{"compound": "In knock-out event in AlAs at +2.3% lattice strain", "method": "PBEsol Born-Oppenheimer dynamics", "threshold displacement energy [eV]": 7.77}
{"compound": "Ga knock-out event in GaP at −1% lattice strain", "method": "PBEsol Born-Oppenheimer dynamics", "threshold displacement energy [eV]": 9.04}